1. Au3AgLa3 (Imm2): r2SCAN E_form -0.75 eV per atom
2. C6H6F4N2O3 (P21): r2SCAN+rVV10 E_form -0.83 eV per atom